Gd2ZnO4 in C2/m by r²SCAN shifted to the HSE06 gap -> absorption threshold for vertical transitions at α = 1 μm⁻¹ 4.77 eV, calculated onset–gap separation (E_onset − E_gap) 0.19 eV, absorption threshold for vertical transitions at α = 10 μm⁻¹ 6.01 eV, α at 589 nm (direct transitions only) 0.00 per μm, photovoltaic efficiency limit of a 0.5 μm film from direct optical transitions 0.0 %
Cs in Fm-3m by r²SCAN -> ΔE_f 0.00 eV per atom